Simulation summary

formula, space group, method, result
RuRbBr6, "R-3m, rhombohedral", r2SCAN+rVV10, unit cell volume (hexagonal axes) 739.7 Å³; number of atoms in the cell 24
ordered MgTe0.75S0.25, "Cm, monoclinic", PBEsol, cell volume 483.8 Å³; number of atoms in the cell 16
Sn3Sc14N13, "R-3m, rhombohedral", r2SCAN+rVV10, cell volume (hexagonal axes) 1169 Å³; number of atoms in the cell 90; volume per atom 12.99 Å³
PbF3, "P42/mcm, tetragonal", r2SCAN+rVV10, conventional cell volume (Z = 4) 249.4 Å³